DFT results

Within r2SCAN, HfTaC2 (I41/amd) is found to have a ⟨ε_2^inter⟩ (λ = 800–2500 nm) of 17.7, an average C_abs/V of a small sphere in water (λ = 700–1350 nm) of 10.6 μm² per μm³ and an average C_abs/V of a small sphere in water (λ = 400–700 nm) of 17.7 μm² per μm³.